Calculated properties

| Formula | Symmetry | Method | Result |
|---|---|---|---|
| BiNiO(AsO4) | P-1 | r²SCAN+U | isochoric specific heat at 298 K 0.358 J/(g K) |
| Sn4SbTe5 | I4/m | r²SCAN+rVV10 | mean interband ε2 from 800 to 2500 nm 58 |